compound & symmetry & theory & remark & result \\
\hline
Cl₂RuY₂ & No. 166 & r²SCAN+rVV10 & - & computed band gap E$_{g}$ 0.00 eV \\
LiBaPb$_{3}$ intermetallic & I4mm, tetragonal & phonons alone in PBEsol, at 300 K & - & electron MFP at 300 K 6.6 nm \\
rubidium sodium bromide (RbNaBr$_{2}$) & P4/mmm, tetragonal & PBE+D4 & doubtful: the cell and its end members may not have kept one structure & enthalpy of mixing ΔH$_{mix}$ from the Fm$\bar{3}$m end members NaBr and RbBr 86.34 meV/atom \\
La3Cd2Al7 & R-3m & DFT-r2SCAN & - & E$_{compound}$ − E$_{competing}$ phases 37 meV/atom \\
LiZn2 & P63/mmc & r²SCAN+rVV10 & - & volume per atom 14.0 Å3/atom \\
LiSbC$_{2}$O$_{6}$ & R$\bar{3}$, rhombohedral & DFT-r2SCAN & - & formation energy -1.52 eV atom⁻¹ \\
lithium nickel nitride (Li$_{5}$Ni$_{3}$N$_{3}$) & P$\bar{6}$2m, hexagonal & DFT-r2SCAN & - & mass density 3.36 g/cm³; E$_{compound}$ − E$_{competing}$ phases -45 meV/atom; E$_{coh}$ 3.70 eV atom⁻¹; density of states at the Fermi energy 0.30 per eV per atom \\
Sn-doped Al$_{27}$Ga$_{19}$In$_{2}$N$_{48}$ & - & r²SCAN (Freysoldt) & - & (+/−) transition level depth -0.206 eV; effective electron correlation energy U 0.496 eV; defect photoionization energy 0.989 eV \\